First-principles data

| Formula | Symmetry | Functional | Remark | Total spin moment per formula unit [μB] |
|---|---|---|---|---|
| NpS₂ | P4/nmm, No. 129 | HSE | another spin order may be lower | 3.80 |
| CuSe2O5 | C2/c | GGA-PBE | - | 0.00 |